DFT results

Within r2SCAN+U and HSE06, NiZnCaF$_6$ in P4$_2$nm is found to have a frequency of the most intense IR-active phonon of 402 1/cm, an I$_{IR}$ of the strongest band of 745 km/mol, a summed IR intensity ΣI_IR of 2176 km/mol and a highest polar LO phonon frequency of 528 1/cm.
Within r2SCAN+rVV10, C$_6$H$_4$BrCu$_2$N$_5$ in Cc is found to have an electron effective mass m$_n$* (density of states) of 8.1 m_e, a N$_C$ (300 K) of 5.7e+20 per cm³, an energy separation to the next conduction band of 0.00 eV, a m$_h$ of 5.2 m_e, a hole density-of-states effective mass of 5.8 m_e and an effective valence band density of states (300 K) of 3.5e+20 per cm³.
SiC in R-3m was studied in r2SCAN+rVV10, where its theoretical density equals 3.05 g/cc and its cohesive energy of the solid equals 6.20 eV/atom. Experiment gives SiC (phase not stated) a density of 3.21 g/cm³ (300 K) and a cohesive energy of 283 kcal/mol (heat of vaporization).
Ti4CrSi3 in I4/mcm was studied in r²SCAN, where its G equals 98.3 GPa, its E-modulus equals 240 GPa, its Poisson coefficient equals 0.22, its theoretical density equals 4.68 g/cc, its bulk modulus equals 142 GPa and its elastic anisotropy (universal index) equals 0.33.
Within r²SCAN, SnInSb$_2$ in Cmmm is found to have a lowest ω$_{opt}$(Γ) (< 0 if imaginary) of -85.77 1/cm.
A (110) slab of GaNiRuMg in F$\bar{4}$3m (10.5 Å film) was studied in HISS, where its calculated band gap E$_g$ equals 0.0 eV.
Within MACE-MPA-0 (machine-learned potential), NiReNb$_{10}$ in I4/mmm is found to have a G$_H$ of 38.04 GPa, a Hill-averaged Young's modulus of 107.4 GPa, a stiffness matrix element C11 of 253.1 GPa, a stiffness matrix element C12 of 198.4 GPa, a stiffness matrix element C13 of 151.6 GPa and a stiffness matrix element C33 of 311.9 GPa.
Mg2CoH5 in I4mm was studied in r²SCAN, where its volume equals 8 A^3/atom.
MoN$_2$F$_4$ in P$\bar{1}$ was studied in HSE06, where its magnitude of the largest Mo magnetic moment within atomic spheres equals 1.03 μ_B.
Within r²SCAN, Be$_2$Ge$_2$As$_3$P in C2 is found to have a first-order pressure coefficient of the electronic gap of -18.3 meV/GPa, a calculated change in band gap per unit volumetric strain of 1.47 eV, a calculated volume deformation potential of the minimum direct band gap of 1.84 eV and a bulk modulus of 80.3 GPa.
BiGd$_3$O$_3$ in C2/m (at 600 K) was studied in r²SCAN, where its frequency at 50% cumulative lattice thermal conductivity equals 42 1/cm and its frequency at 90% cumulative lattice thermal conductivity equals 140 1/cm.
Within HSE06, GaPt$_2$Ag$_4$Ge in P$\bar{6}$m2 (remark: doubtful: it includes the strain energy of another functional's geometry) is found to have a formation enthalpy of -0.2 eV/atom.
Within r²SCAN, AlPtMg in Pnma is found to have an optical absorption per unit volume of a small spherical particle in water between 400 and 700 nm of 24 μm²/μm³ and an optical absorption per unit volume of a small spherical particle in water between 700 and 1350 nm of 3.2 μm²/μm³.
TaAs$_2$ (tantalum diarsenide) in C2/m was studied in r2SCAN + SOC (remark: The undoped crystal's own electrons and holes change the coefficient by 10 μV/K or more up to 10²⁰ per cm³ at 300 K, up to 10²⁰ at 600 K and up to 10²¹ at 900 K, and the second set's often at heavier doping and lower temperature too. Those values, of which some even have their sign reversed, hang on the overlap, and on giving electrons and holes the same relaxation time. r2SCAN can close a real gap. HSE06 gives these bands no gap), where its Seebeck coefficient α (undoped, direction of maximum σ, T = 300 K) equals -26 μV/K, its Seebeck coefficient α (undoped, direction of maximum σ, T = 600 K) equals -50 μV/K, its Seebeck coefficient α (undoped, direction of maximum σ, T = 900 K) equals -64 μV/K, its intrinsic Seebeck coefficient along the second most conductive axis at 300 K equals 8 μV/K, its intrinsic Seebeck coefficient along the second most conductive axis at 600 K equals -7 μV/K and its intrinsic Seebeck coefficient along the second most conductive axis at 900 K equals -16 μV/K.
Within r2SCAN+U, manganese(II) titanate-II is found to have a theoretical density of 4.65 g/cc and a decomposition energy (negative if stable) of 37 meV per atom. Measurements on it find a density of 4.68 g/cm³ (LiNbO3 structure (MnTiO3-II)).
Within HSE06, Ge on Hf's site in amorphous HfO2 (mean over sites) (remark: this method failed its lab check; a learned potential made the glass) is found to have a U_eff (q = -1) of -1.12 eV.
ZrNi$_4$Cu$_3$O$_{12}$ in Im$\bar{3}$ was studied in r2SCAN+U, where its λ$_{dip}$ (reflectance) equals 580 nm and its reflectivity at the bottom of the spectral dip equals 18 %.
Within HSE06 + SOC, conduction electrons in Ga$_2$AgAsSe$_2$ in I$\bar{4}$m2 is found to have a largest ratio of power factor to scattering time at 300 K of 1.2 ×10¹⁰ W/(m K² s), a largest ratio of power factor to scattering time at 600 K of 3.4 ×10¹⁰ W/(m K² s) and a largest ratio of power factor to scattering time at 900 K of 7.1 ×10¹⁰ W/(m K² s).
Pu$_2$I$_3$F in C2/m was studied in r2SCAN+rVV10, where its average Bader charge of Pu equals 1.44 e, its average Bader charge of I equals -0.68 e and its average Bader charge of F equals -0.83 e.
Within r²SCAN, Ru$_5$CoHf$_2$B$_2$ in P4/mbm is found to have a net magnetic moment μ of 0.3 μB/atom.
Within r²SCAN, YSbO$_4$ in P2$_1$/c is found to have a convex hull distance ΔE$_{hull}$ of 0.0 meV per atom, a cohesive energy of the solid of 5.63 eV/atom, a theoretical density of 6.09 g/cc and a ΔH$_f$ (incl. SOC) of -2.622 eV/atom.
Within r2SCAN+U, Ca2Mn(AsO4)2·2H2O in P21/c is found to have a C11 of 140 GPa, a C12 of 60.1 GPa, a C13 of 61.7 GPa, a C22 of 135 GPa, a C23 of 33.9 GPa and a C33 of 117 GPa.
Ti3O4 in P21/c was studied in r2SCAN+U, where its calculated smallest direct gap equals 0.87 eV.
A Sc$_\text{Ti}$ center in L12 Rh$_3$Ti (1 in 8) was studied in PBEsol, where its density of electronic states g(E) within roughly 0.4 eV on either side of the Fermi level equals 0.902 states/eV per atom.